{"compound": "CsCl-type MgPd", "space_group": "Pm-3m, #221", "method": "EAM (force field)", "volume of the conventional unit cell (2 atoms) [Å³]": 35.90}
{"compound": "hexagonal close-packed Re", "method": "r²SCAN+D3", "volume of the unit cell (2 atoms) [Å³]": 29.14}
{"compound": "IrSe2Br", "space_group": "Pca21, #29", "method": "r²SCAN+D4", "unit cell volume (Z = 4) [Å³]": 350.9}
{"compound": "TiSnS2Se2", "space_group": "C2/m, #12", "method": "r²SCAN+rVV10", "unit cell volume [Å³]": 274.2, "number of formula units Z": 2}